| formula | symmetry | method | mean linear thermal expansion at 300 K in the full quasi-harmonic approximation by r2SCAN [10⁻⁶/K] | share of the positive part of the expansion at 300 K that modes with a negative Grüneisen parameter cancel, by r2SCAN [%] |
|---|---|---|---|---|
| Sc2PS | R-3m | DFT (r2SCAN) | 11.0 | 0.00 |